DFT results

When Cs3Nb9Sb7 in C2/m is calculated with r2SCAN+rVV10, the total magnetic moment is 0.00 μB per formula unit.
We ran r²SCAN on tetragonal platinum titanium nitride Pt2Ti9N8 in I4/mmm, No. 139 (remark: the magnetic order is undecided) and found that its total magnetic moment is 0.80 μB per formula unit.
When cubic Ni6CuAl intermetallic in Fm-3m, No. 225 is calculated with r²SCAN, the total magnetic moment is 2.91 μB per formula unit.
When CaDyCo2Si2 in P4/nmm is calculated with r²SCAN (remark: 4f moments left out), the total magnetic moment is 0.00 μB per formula unit.
We ran r²SCAN on monoclinic Pu2Si2O7 in C2/m, No. 12 and found that its total magnetic moment is 0.00 μB per formula unit.
We ran r²SCAN on cubic titanium indium aluminum nitride Ti6InAlN2 in Fm-3m, No. 225 and found that its total magnetic moment is 0.00 μB per formula unit.
When hexagonal zirconium molybdenum nitride ZrMoN2 in P6_3/mmc, No. 194 is calculated with r²SCAN, the total magnetic moment is 0.00 μB per formula unit.
When tetragonal cerium osmium iridium boride CeOs2Ir2B4 in P-4, No. 81 is calculated with PBE, the total magnetic moment is 0.30 μB per formula unit.
When tetragonal barium niobium manganese phosphide BaNbMnP2 in I-4m2, No. 119 is calculated with PBEsol (remark: another spin order may be lower), the total magnetic moment is 1.77 μB per formula unit.
We ran r²SCAN on orthorhombic SRO in Imma, No. 74 and found that its total magnetic moment is 2.0 μB per formula unit.
When cubic LaTi2Al20 intermetallic in Fd-3m, No. 227 is calculated with revPBE+D3, the total magnetic moment is 0.00 μB per formula unit.
When rhombohedral YHBr in R-3m, No. 166 is calculated with r2SCAN+rVV10, the total magnetic moment is 0.00 μB per formula unit.
We ran r2SCAN+rVV10 on La2CoRhO6 in R-3 (remark: another spin order may be lower) and found that its total magnetic moment is 4.0 μB per formula unit.
We ran r2SCAN+rVV10 on beta-rubidium oxalate and found that its total magnetic moment is 0.00 μB per formula unit.
When cubic AuHg intermetallic in Pm-3m, No. 221 is calculated with r²SCAN, the total magnetic moment is 0.00 μB per formula unit.
When trigonal cesium lanthanum sulfide Cs2La2S3 in P-3m1, No. 164 is calculated with rev-vdW-DF2, the total magnetic moment is 0.00 μB per formula unit.
We ran r²SCAN on tetragonal chromium antimonate in I4_1md, No. 109 and found that its total magnetic moment is 0.00 μB per formula unit.
When Sr3Hg3Sb4 in P21/m is calculated with r²SCAN, the total magnetic moment is 0.00 μB per formula unit.
When Ba3Sc2O5Cl2 in I4/mmm is calculated with HSE06, the total magnetic moment is 0.00 μB per formula unit.
We ran r2SCAN+rVV10 on monoclinic gold aluminum fluoride AuAlF8 in P2_1, No. 4 and found that its total magnetic moment is 0.00 μB per formula unit.
We ran r2SCAN+U+rVV10 on rhombohedral molybdenum tetrafluoride in R-3, No. 148 and found that its total magnetic moment is 0.00 μB per formula unit.
When tetragonal silver indium telluride AgIn5Te8 in P-42m, No. 111 is calculated with r2SCAN+rVV10, the total magnetic moment is 0.00 μB per formula unit.
We ran r²SCAN on orthorhombic ZrTi2 intermetallic in Cmcm, No. 63 and found that its total magnetic moment is 0.00 μB per formula unit.
When monoclinic CrP2O7 in P2_1, No. 4 is calculated with r2SCAN+U+rVV10, the total magnetic moment is 2.0 μB per formula unit.
We ran r2SCAN+rVV10 on Rb3GdAs2S8 in C2/c and found that its total magnetic moment is 7.0 μB per formula unit.
We ran r²SCAN on orthorhombic zirconium tin oxide ZrSn3O8 in Pmmm, No. 47 and found that its total magnetic moment is 0.00 μB per formula unit.
We ran r2SCAN+U on cubic aluminum chromium fluoride AlCrF6 in Fm-3m, No. 225 and found that its total magnetic moment is 0.00 μB per formula unit.
When triclinic rubidium sodium beryllium fluoride RbNaBe2F6 in P1, No. 1 is calculated with r2SCAN+rVV10, the total magnetic moment is 0.00 μB per formula unit.
We ran r²SCAN on FeNi6Sb in P4/mmm and found that its total magnetic moment is 0.00 μB per formula unit.
When BeNiAl4O8 in P63mc is calculated with r2SCAN+U, the total magnetic moment is 0.00 μB per formula unit.
When tetragonal SnSF2 in P4/nmm, No. 129 is calculated with r²SCAN, the total magnetic moment is 0.00 μB per formula unit.
When monoclinic potassium gold hydride KAu2H7 in C2, No. 5 is calculated with r²SCAN, the total magnetic moment is 0.00 μB per formula unit.